MS0 gives Na2AlF5 (space group P4/mmm) (remark: doubtful) a hole mass (harmonic mean over directions) of 3.181 m_e.